DFT results

Within PBEsol, quasi-harmonic to first order, at constant pressure, with the electrons' part, if any, Ga₃Mo₂Ti₃H [P6₃/mcm, #193] is found to have a heat capacity at constant pressure at 300 K by PBEsol of 208.8 J/(mol K).

Within PBEsol, quasi-harmonic to first order, at constant pressure, Cd₃Tm [Cmcm, #63] is found to have a heat capacity at constant pressure at 300 K by PBEsol of 102.4 J/(mol K).

Within PBEsol, quasi-harmonic to first order, at constant pressure, with the electrons' part, if any, AlPdYb [Pnma, #62] is found to have a heat capacity at constant pressure at 300 K by PBEsol of 75.0 J/(mol K).

Within PBEsol, quasi-harmonic to first order, at constant pressure, with the electrons' part, if any, B2 BeCu is found to have a heat capacity at constant pressure at 300 K by PBEsol of 42.4 J/(mol K).

W₂KO₆ [P4/mmm, #123] was studied in PBEsol, quasi-harmonic to first order, at constant pressure, with the electrons' part, if any, where its heat capacity at constant pressure at 300 K by PBEsol equals 173.7 J/(mol K).

Mo₃TiB₄ [Amm2, #38] was studied in PBEsol, quasi-harmonic to first order, at constant pressure, with the electrons' part, if any, where its heat capacity at constant pressure at 300 K by PBEsol equals 147.2 J/(mol K).

Within PBEsol, quasi-harmonic to first order, at constant pressure, with the electrons' part, if any, Mo₃Na₂As₃ [P-6m2, #187] is found to have a heat capacity at constant pressure at 300 K by PBEsol of 196.0 J/(mol K).

Within PBEsol, quasi-harmonic to first order, at constant pressure, with the electrons' part, if any, DyRbO₂ [R-3m, #166] is found to have a heat capacity at constant pressure at 300 K by PBEsol of 89.6 J/(mol K).

Zr₇B₁₀N₂ [R-3m, #166] was studied in PBEsol, quasi-harmonic to first order, at constant pressure, with the electrons' part, if any, where its heat capacity at constant pressure at 300 K by PBEsol equals 317 J/(mol K).

CoThY₃C₃ [Imm2, #44] was studied in PBEsol, quasi-harmonic to first order, at constant pressure, where its heat capacity at constant pressure at 300 K by PBEsol equals 176.0 J/(mol K).

Within PBEsol, quasi-harmonic to first order, at constant pressure, with the electrons' part, if any, Al₂Ga₃SiSb₄ [P1, #1] is found to have a heat capacity at constant pressure at 300 K by PBEsol of 235 J/(mol K).

Within PBEsol, quasi-harmonic to first order, at constant pressure, Tl₃Dy [Pm-3m, #221] is found to have a heat capacity at constant pressure at 300 K by PBEsol of 104.0 J/(mol K).